DFT results

SevenNet-l3i5+D3(BJ) (machine-learned potential) gives CsRbNaScF6 (F-43m) a cell volume (40 atoms) of 674.0 Å³.